Computed values

Zr₁₀C₉ (C2/c) | r²SCAN | elastic tensor component C44: 158 GPa | elastic tensor component C55: 163 GPa | elastic tensor component C66: 160 GPa | elastic tensor component C15: 0.2 GPa | elastic tensor component C25: -5.7 GPa | elastic tensor component C35: 7.4 GPa